Computed values

When TiCuIn (P63/mmc) is calculated with r2SCAN meta-GGA, the unscreened free-electron (Drude) plasma energy is 3.19 eV, the lowest plasmon energy is 13.81 eV, the α_s (opaque sample) is 48 %, the visible light transmittance of a 10 nm film is 28 % and the average interband dielectric loss factor ε″ over the 800–2500 nm band is 27.

When Ti6P2O (C2/m, monoclinic) is calculated with r2SCAN meta-GGA, the unscreened free-electron (Drude) plasma energy is 2.77 eV, the smallest principal Drude plasma energy ħω_p is 1.98 eV, the lowest plasmon energy is 19.51 eV, the α_s (opaque sample) is 43 %, the visible light transmittance of a 10 nm film is 20 % and the width of the hyperbolic frequency range is 0.00 eV.